Calculated properties

| Crystal | Symmetry | Case | Theory | Remark | Result |
|---|---|---|---|---|---|
| Ni6BSi2 | P31m | neutral Ni vacancy (13-fold site), 27-atom cell | MS-B86bl | - | DOS within ~0.4 eV of E<sub>F</sub> 0.465 states/eV per atom |
| LiNO₃·3H₂O | Cmcm | holes in the valence band | r2SCAN with spin–orbit coupling | The holes are so heavy that they may hop rather than move in bands, which the calculation assumes | largest ratio of power factor to scattering time at 300 K 5.2 ×10¹⁰ W/(m K² s); largest ratio of power factor to scattering time at 600 K 4.0 ×10¹⁰ W/(m K² s); largest ratio of power factor to scattering time at 900 K 3.2 ×10¹⁰ W/(m K² s) |
| In<sub>7</sub>RhGeO<sub>8</sub> | F-43m, no. 216 | free carriers (electrons) | r2SCAN with spin–orbit coupling | - | Seebeck coefficient at 600 K and a carrier concentration of 1e+18 cm⁻³ -367 μV K⁻¹; Seebeck coefficient at 600 K and a carrier concentration of 1e+19 cm⁻³ -183 μV K⁻¹; Seebeck coefficient at 600 K and a carrier concentration of 1e+20 cm⁻³ -61 μV K⁻¹ |
| Ba(O2)3 | C2/c | - | r²SCAN | - | average Bader charge of Ba 1.68 e; average Bader charge of O -0.28 e |
| ScGa(BO<sub>3</sub>)<sub>2</sub> | R-3, no. 148 | - | HSE | - | ion-clamped dielectric constant 3.39; optical refractive index 1.84; linear birefringence 0.081; R (below E<sub>g</sub>) 0.088; electronic polarizability 9.83 Å³ per formula unit |
| Y<sub>3</sub>Rh<sub>3</sub>Ga<sub>8</sub> | Immm, no. 71 | (0 1 1) face, outermost layer Ga, subsurface Y | r²SCAN | - | E<sub>vac</sub> − E<sub>F</sub> 4.16 eV |
| Na<sub>2</sub>UPuBr<sub>8</sub> | P2/m, no. 10 | - | r2SCAN+U shifted to the HSE06 gap | - | RI (long-wavelength limit) 1.80; ion-clamped dielectric constant 3.25; 589 nm refractive index 1.77; zero-frequency electronic birefringence Δn(0) 0.122; Δn(589 nm) 0.114; photon energy at which the direct absorption coefficient reaches 1 μm⁻¹ 1.72 eV |
| GeSi3C4 | P-4m2 | -1.5% uniaxial strain along [001] | GGA-PBEsol | - | lowest Γ-point phonon frequency excluding acoustic modes (imaginary reported as negative) 207.8 cm^-1; ⟨ε<sub>∞</sub>⟩ 7.305; long-wavelength index of refraction (isotropic average) 2.703 |
| Rb2GaPuBr6 | P21/c | - | r2SCAN+U | - | V<sub>zz</sub>(Rb) -1.30 ×10²¹ V/m²; asymmetry parameter η of the Rb EFG tensor 0.29; magnitude of the Rb quadrupole coupling constant 4.20 MHz; highest NQR transition frequency for Rb 2.13 MHz; V<sub>zz</sub>(Ga) 0.48 ×10²¹ V/m²; asymmetry parameter η of the Ga EFG tensor 0.90 |
| CuHg<sub>2</sub>BS<sub>4</sub> | I-4, no. 82 | uniaxial strain ε = +1.5% along [100] | WC | doubtful: the gap is so narrow that the bands may be crossed or inverted | calculated lowest direct band-gap energy E<sub>dir</sub> 0.064 eV |
| C<sub>26</sub>H<sub>24</sub>N<sub>2</sub>NiO<sub>2</sub>S<sub>4</sub> | P-1, no. 2 | - | r2SCAN+rVV10 | - | energy separation ΔE to the next valence band 0.25 eV |
| CaNi<sub>4</sub>O<sub>8</sub> | R-3m, no. 166 | (0001) biaxial strain, ε = +1.5% | mBEEF | - | magnetic moment per atom 0.15 μB per atom |
| K<sub>2</sub>MgGeO<sub>4</sub> | I-4, no. 82 | - | r2SCAN+D3(BJ) | - | volume 15.2 Å^3/atom |
| Mo<sub>3</sub>Cr<sub>2</sub>MnB<sub>4</sub> | Amm2, no. 38 | (0 1 0) face, outermost layer a half-occupied layer of Cr, subsurface Mo | r²SCAN | - | surface formation energy 3.56 J/m² |
| AgInW<sub>2</sub>O<sub>8</sub> | P2/c, no. 13 | - | r²SCAN | - | root-mean-square displacement of silver atoms along a at 298 K 0.091 Å; rms displacement u<sub>rms</sub> of Ag along [010] at T = 298 K 0.127 Å; rms vibrational amplitude of silver in the c direction at 298 K 0.120 Å; root-mean-square displacement of indium atoms along a at 298 K 0.075 Å; rms displacement u<sub>rms</sub> of In along [010] at T = 298 K 0.079 Å; rms vibrational amplitude of indium in the c direction at 298 K 0.070 Å |
| Yb5Ru2O12 | C2/m | - | r²SCAN | - | energy above hull (E<sub>hull</sub>) 0.0 meV per atom; cohesive energy (E<sub>coh</sub>) 5.71 eV atom⁻¹; mass per unit volume 8.75 g/cm^3; formation enthalpy with spin-orbit coupling -2.752 eV atom⁻¹ |